Task: estimate the r2SCAN+D3(BJ)-ATM result for the point defect Na_Ca in pyrochlore Ca2Ta2O7 (substituted fraction x = 1/8).
Answer: net magnetic moment of the simulation cell (spin only) 1 Bohr magnetons and max. atomic spin moment ms 0.417 Bohr magnetons